NbIrS4 (Pmn21) by r²SCAN+rVV10 -> square root of the a-axis mean-square displacement of Ir at 298 K 0.054 Å, b-axis RMS displacement of Ir at 298 K 0.066 Å, r.m.s. amplitude of thermal vibration of Ir along the c-axis at T = 298 K 0.079 Å, square root of the a-axis mean-square displacement of Nb at 298 K 0.068 Å, b-axis RMS displacement of Nb at 298 K 0.073 Å, r.m.s. amplitude of thermal vibration of Nb along the c-axis at T = 298 K 0.096 Å
Li3O4Ru (P2/c, monoclinic) by r²SCAN -> square root of the a-axis mean-square displacement of O at 298 K 0.079 Å, b-axis RMS displacement of O at 298 K 0.077 Å, r.m.s. amplitude of thermal vibration of O along the c-axis at T = 298 K 0.077 Å
S4SeTe2Y4 (C2/m, monoclinic) by r²SCAN+rVV10 -> square root of the a-axis mean-square displacement of Y at 298 K 0.087 Å, b-axis RMS displacement of Y at 298 K 0.090 Å, r.m.s. amplitude of thermal vibration of Y along the c-axis at T = 298 K 0.087 Å, square root of the a-axis mean-square displacement of Te at 298 K 0.106 Å, b-axis RMS displacement of Te at 298 K 0.099 Å, r.m.s. amplitude of thermal vibration of Te along the c-axis at T = 298 K 0.106 Å
HfIn2MgO6 (R3, rhombohedral) by r²SCAN -> r.m.s. amplitude of thermal vibration of Mg along the c-axis at T = 298 K 0.078 Å, u_rms,⊥c(Mg, 298 K) 0.072 Å, r.m.s. amplitude of thermal vibration of In along the c-axis at T = 298 K 0.069 Å, u_rms,⊥c(In, 298 K) 0.063 Å, r.m.s. amplitude of thermal vibration of Hf along the c-axis at T = 298 K 0.063 Å, u_rms,⊥c(Hf, 298 K) 0.061 Å
Ba2F2S3V (Pnma, orthorhombic) by r²SCAN -> square root of the a-axis mean-square displacement of Ba at 298 K 0.095 Å, b-axis RMS displacement of Ba at 298 K 0.100 Å, r.m.s. amplitude of thermal vibration of Ba along the c-axis at T = 298 K 0.100 Å, square root of the a-axis mean-square displacement of V at 298 K 0.102 Å, b-axis RMS displacement of V at 298 K 0.089 Å, r.m.s. amplitude of thermal vibration of V along the c-axis at T = 298 K 0.110 Å
Ho(TeO3)Cl (Pnma) by r²SCAN -> square root of the a-axis mean-square displacement of Cl at 298 K 0.134 Å, b-axis RMS displacement of Cl at 298 K 0.188 Å, r.m.s. amplitude of thermal vibration of Cl along the c-axis at T = 298 K 0.121 Å, square root of the a-axis mean-square displacement of O at 298 K 0.135 Å, b-axis RMS displacement of O at 298 K 0.111 Å, r.m.s. amplitude of thermal vibration of O along the c-axis at T = 298 K 0.126 Å
Ca3O6RhY (R-3c, rhombohedral) by r²SCAN -> r.m.s. amplitude of thermal vibration of Ca along the c-axis at T = 298 K 0.080 Å, u_rms,⊥c(Ca, 298 K) 0.082 Å, r.m.s. amplitude of thermal vibration of Y along the c-axis at T = 298 K 0.057 Å, u_rms,⊥c(Y, 298 K) 0.071 Å, r.m.s. amplitude of thermal vibration of Rh along the c-axis at T = 298 K 0.051 Å, u_rms,⊥c(Rh, 298 K) 0.059 Å
kappa-Al2O3 by r²SCAN -> square root of the a-axis mean-square displacement of Al at 298 K 0.057 Å, b-axis RMS displacement of Al at 298 K 0.059 Å, r.m.s. amplitude of thermal vibration of Al along the c-axis at T = 298 K 0.059 Å, square root of the a-axis mean-square displacement of O at 298 K 0.062 Å, b-axis RMS displacement of O at 298 K 0.064 Å, r.m.s. amplitude of thermal vibration of O along the c-axis at T = 298 K 0.065 Å
Br4Nb (C2/m, monoclinic) by r²SCAN+rVV10 -> square root of the a-axis mean-square displacement of Nb at 298 K 0.124 Å, b-axis RMS displacement of Nb at 298 K 0.103 Å, r.m.s. amplitude of thermal vibration of Nb along the c-axis at T = 298 K 0.136 Å, square root of the a-axis mean-square displacement of Br at 298 K 0.153 Å, b-axis RMS displacement of Br at 298 K 0.128 Å, r.m.s. amplitude of thermal vibration of Br along the c-axis at T = 298 K 0.155 Å
Cr2MoO6Si (P1, triclinic) by r²SCAN+U -> square root of the a-axis mean-square displacement of Cr at 298 K 0.059 Å, b-axis RMS displacement of Cr at 298 K 0.060 Å, r.m.s. amplitude of thermal vibration of Cr along the c-axis at T = 298 K 0.060 Å, square root of the a-axis mean-square displacement of Mo at 298 K 0.052 Å, b-axis RMS displacement of Mo at 298 K 0.052 Å, r.m.s. amplitude of thermal vibration of Mo along the c-axis at T = 298 K 0.052 Å
HoBi2O4Br (P4/mmm) by r²SCAN -> r.m.s. amplitude of thermal vibration of Ho along the c-axis at T = 298 K 0.087 Å, u_rms,⊥c(Ho, 298 K) 0.069 Å, r.m.s. amplitude of thermal vibration of Bi along the c-axis at T = 298 K 0.077 Å, u_rms,⊥c(Bi, 298 K) 0.073 Å, r.m.s. amplitude of thermal vibration of O along the c-axis at T = 298 K 0.094 Å, u_rms,⊥c(O, 298 K) 0.079 Å
Fe5Si (P-3m1, trigonal) by r²SCAN -> r.m.s. amplitude of thermal vibration of Fe along the c-axis at T = 298 K 0.067 Å, u_rms,⊥c(Fe, 298 K) 0.069 Å, r.m.s. amplitude of thermal vibration of Si along the c-axis at T = 298 K 0.081 Å, u_rms,⊥c(Si, 298 K) 0.084 Å